Calculated properties

HSE06 + SOC gives holes in magnesium molybdenum nitride (Mg3MoN4) [Pmn2_1, orthorhombic] a Seebeck coefficient (1e+18 cm⁻³ doping, 300 K) of 682 μV K⁻¹, a Seebeck coefficient (1e+19 cm⁻³ doping, 300 K) of 485 μV K⁻¹, a Seebeck coefficient (1e+20 cm⁻³ doping, 300 K) of 292 μV K⁻¹ and a Seebeck coefficient (1e+21 cm⁻³ doping, 300 K) of 132 μV K⁻¹.
r²SCAN+rVV10 predicts that AgSTe2 [Cm, monoclinic] has a calculated band gap with SOC of 0.00 eV.
r²SCAN+U gives SrV3O7 [Pmmn] (remark: has imaginary modes) a minimum phonon frequency (negative if imaginary) of -24 cm⁻¹, a phonon cutoff frequency of 1058 cm⁻¹ and a highest longitudinal-optic mode frequency at the Brillouin zone centre of 1058 cm⁻¹.
r2SCAN meta-GGA predicts that bismuth gallium oxide (BiGaO3) [R3c, rhombohedral] has a number of electrons in occupied 4p states per Ga atom of 0.8, an occupied Ga 4p band center relative to the valence band maximum of -4.10 eV, a number of electrons in occupied 2p states per O atom of 5.0 and an occupied O 2p band center relative to the valence band maximum of -2.48 eV.
rVV10 predicts that InSiTe3 [P-31m, trigonal] (+0.8% equibiaxial strain in (0001)) has a lowest ω_opt(Γ) (< 0 if imaginary) of 25.44 cm⁻¹.
r²SCAN+rVV10 predicts that potassium scandium vanadium selenide (K3Sc2VSe6) [C2/m, monoclinic] has a mean K Bader volume of 20.6 Å3, a mean Sc Bader volume of 10.8 Å3, a mean V Bader volume of 11.2 Å3 and a mean Se Bader volume of 34.1 Å3.
DFT-LDA predicts that CdCu2O4Si [C2/m, monoclinic] has a volume per atom of 11.3 A^3/atom.
r²SCAN+rVV10 predicts that LiOsCl6 [C2/m] has a paramagnetic Curie–Weiss temperature of -179 K.
PET-OMAD-S (machine-learned potential) predicts that AsCdInS [R3m, rhombohedral] (remark: without LO-TO splitting) has a highest-frequency Γ mode without LO–TO splitting of 268 cm⁻¹.
r2SCAN meta-GGA predicts that intermetallic LaCo5Zn7 [Imm2, orthorhombic] has a calculated electronic band gap of 0.00 eV.
r2SCAN meta-GGA predicts that intermetallic InGa2Sn2 [I4/mmm, tetragonal] has an unsigned quadrupole coupling constant (QCC) of Ga of 30.3 MHz, a maximum gallium nuclear quadrupole resonance (NQR) frequency of 15.1 MHz, an electric field gradient (EFG) V_zz at tin nuclei of -8.01 ×10²¹ V/m² and an asymmetry parameter of the electric field gradient at Sn of 0.00.
r²SCAN+rVV10 gives C20H14Te2 [C2/c, monoclinic] an E_hull of 186 meV per atom, a cohesion energy of 5.27 eV per atom, a density ρ of 2.14 g/cm3 and a ΔH_f (incl. SOC) of 0.061 eV per atom.
r2SCAN meta-GGA predicts that beryllium manganese sulfide (Be3MnS4) [I-42m, tetragonal] has a volume per atom of 16.1 A^3/atom.
r2SCAN meta-GGA gives CrS2Sb [R-3m, rhombohedral] an electric field gradient (EFG) V_zz at chromium nuclei of 1.14 ×10²¹ V/m², an asymmetry parameter of the electric field gradient at Cr of 0.00, an unsigned quadrupole coupling constant (QCC) of Cr of 4.12 MHz, a maximum chromium nuclear quadrupole resonance (NQR) frequency of 2.06 MHz, an electric field gradient (EFG) V_zz at antimony nuclei of 27.2 ×10²¹ V/m² and an asymmetry parameter of the electric field gradient at Sb of 0.00.
r²SCAN+rVV10 predicts that P21 Te2O5(100) on P41212 TeO2(100) has a work per unit area to separate the interface into two free surfaces of 1.00 J/m², a shortest nearest-neighbor distance across the interface of 1.94 Å and an interfacial dipole shift of 1.98 eV.
r2SCAN meta-GGA gives intermetallic Y2Pt4InAl3 [P-4m2, tetragonal] a density of states at the Fermi energy including spin-orbit interaction of 0.51 per eV per atom.
HSE06 hybrid DFT predicts that thallium chromium plutonium oxide (Tl2CrPu3O12) [C2/m, monoclinic] has a calculated electronic band gap of 1.90 eV.
r2SCAN meta-GGA predicts that P3PtSe4Y8 [R-3m, rhombohedral] has a density of states at the Fermi energy including spin-orbit interaction of 0.47 per eV per atom.
r2SCAN meta-GGA predicts that TiCo4Si2 [P42/mnm] has a product of resistivity and electron mean free path along the least favourable axis of 15.7 ×10⁻¹⁶ Ω m² and a spin polarization P of the electric current of 52 %.
r2SCAN meta-GGA predicts that intermetallic La5AuSn3 [P6_3/mcm, hexagonal] has a number of electrons in occupied 5s states per Sn atom of 1.4, a normalized first moment of the occupied Sn 5s projected density of states about E_F of -6.85 eV, a number of electrons in occupied 5p states per Sn atom of 3.0 and a normalized first moment of the occupied Sn 5p projected density of states about E_F of -1.45 eV.
r2SCAN meta-GGA predicts that ThCr2Si2-type Co2P2Sr [I4/mmm, tetragonal] has a Drude plasma frequency of 4.35 eV, a Fermi velocity v_F (rms) of 5.05 ×10⁵ m/s, a product of electrical resistivity ρ and carrier mean free path λ of 13.7 ×10⁻¹⁶ Ω m², a smallest principal plasma frequency of 2.88 eV, a Drude plasma energy (maximum over directions) of 4.92 eV and a ρ × λ (best axis) of 10.7 ×10⁻¹⁶ Ω m².
r²SCAN+rVV10 gives C30H38N6O2 [P-1, triclinic] an E_hull of 191 meV per atom, a cohesion energy of 4.74 eV per atom and a density ρ of 1.27 g/cm3.
r²SCAN+rVV10 predicts that La2SSeTe4 [Amm2, orthorhombic] (calculated at 600 K) (remark: metallic, and in good metals electrons carry most of the heat; the lattice part leaves out scattering by electrons, so may be too high) has an a-axis lattice thermal conductivity of a single 100 nm grain of 2.2 W m-1 K-1, an intragranular κ_lat along the b axis (grain size 100 nm) of 2.0 W m-1 K-1 and a κ_L along c in a single 100 nm grain of 0.24 W m-1 K-1.
r2SCAN meta-GGA gives intermetallic Ta3Ga2 [P4/mbm, tetragonal] a mean imaginary part of the interband dielectric function from 800 to 2500 nm of 32.
HSE06 hybrid DFT predicts that the (103) surface of La2Mn2O3Se2 [I4/mmm] (ending in MnO over Se, from the bulk band edges) has a surface ionization energy of 4.55 eV.
r²SCAN+rVV10 gives nickel cobalt selenide (NiCoSe4) [P2/m, monoclinic] a formation energy of -0.34 eV per atom.
SevenNet-0 (machine-learned potential) predicts that Ag2CdGa2S8Zn3 [P1, triclinic] (+3% strain along the [010] axis, no transverse cell relaxation) has a strain-induced change in total energy of 5.189 meV per atom and a uniaxial tensile stress (negative in compression) of 2.482 GPa.
DFT (PBEsol) predicts that intermetallic PtAu5 [Cmmm, orthorhombic] has a lowest ω_opt(Γ) (< 0 if imaginary) of 78.56 cm⁻¹.
r²SCAN+rVV10 predicts that C22H38N2O6S2 [P-1] has an E_hull of 108 meV per atom, a cohesion energy of 4.47 eV per atom and a density ρ of 1.37 g/cm3.
MACE-MPA-0 (machine-learned potential) gives intermetallic Y3CuNi2 [P4/mmm, tetragonal] an incompressibility of 75 GPa.
r2SCAN meta-GGA predicts that O6SY2 [C2/c, monoclinic] (calculated at 600 K) has a phonon frequency at 50% of cumulative κ_lat (grain size 100 nm) of 101 cm⁻¹ and a phonon frequency at 90% of cumulative κ_lat (grain size 100 nm) of 491 cm⁻¹.
TASK gives GeHfN4Sn2 [Cm, monoclinic] a calculated smallest direct gap of 2.422 eV.